First-principles data

| formula | space group | functional | result |
|---|---|---|---|
| Si4Ge3C | P-43m, cubic | DFT (r2SCAN) | unit cell volume (Z = 1) 144.1 Å³ |
| Mg2NiSi | P6_3/mmc, hexagonal | DFT (PBE) | conventional cell volume 138.9 Å³; number of atoms in the cell 8; volume per atom 17.36 Å³ |
| InGaAlN3 | P3m1, trigonal | PET-OMAD-S+D3(BJ) (machine-learned potential) | volume of the unit cell 146.0 Å³; number of formula units Z 2 |
| TiZr3N4 | P4/mmm, tetragonal | DFT (PBE) | unit cell volume 92.82 Å³; number of formula units Z 1 |